[r2SCAN] La2Rh2Al3 in C2/m: plasma energy = 3.64 eV, Fermi velocity vF (rms) = 4.25 ×10⁵ m/s, product of resistivity and mean free path = 17.4 ×10⁻¹⁶ Ω m², lowest free-carrier plasma energy = 2.88 eV, maximum Drude plasma frequency = 4.47 eV, ρλ along the most favorable axis = 12.1 ×10⁻¹⁶ Ω m²
[r2SCAN] Hf6C5N in C2/m, (1 0 -1) facet, Hf6C5N termination above Hf6C5N: work function φ = 3.5 eV
[N12] La2Cu3Sn6 in I4mm: electronic DOS in a window of about ±0.4 eV centered on the Fermi energy = 0.434 states/eV per atom
[r2SCAN+rVV10 shifted to the HSE06 gap] CsAlCl4 in Pnma: lowest photon energy with direct absorption coefficient α_dir ≥ 1 μm⁻¹ = 7.30 eV, calculated absorption onset relative to the band gap = 0.32 eV, lowest photon energy with direct absorption coefficient α_dir ≥ 10 μm⁻¹ = 7.95 eV, absorption coefficient at 589 nm from direct transitions = 0.00 per μm, photovoltaic efficiency limit of a 0.5 μm film from direct optical transitions = 0.0 %
[HSE06] MgSO4 in Pnma, O vacancy (V_O), crystallographic site 8d, x/a = 0.12, y/b = 0.07, z/c = 0.34 (remark: further charges may be stable): trap level Et − Ev (0/+2) = 2.02 eV, trap depth Ec − Et (0/+2) = 5.82 eV
[r2SCAN] Rb2BaOsO4 in I-4: barium electric field gradient (Vzz) = 1.45 ×10²¹ V/m², EFG asymmetry (Ba) = 0.00, Ba quadrupolar coupling constant CQ (absolute value) = 8.28 MHz, highest Ba NQR frequency = 4.14 MHz, oxygen electric field gradient (Vzz) = -1.47 ×10²¹ V/m²
[r2SCAN] Gd3In in Pm-3m: electronic density of states at the Fermi level N(EF) = 0.73 per eV per atom
[r2SCAN] Mn2VGa in Fm-3m, neutral Mn vacancy (Vac_Mn), Mn-rich regime: formation energy without structural relaxation = 1.58 eV, change in total magnetization = -3.7 μB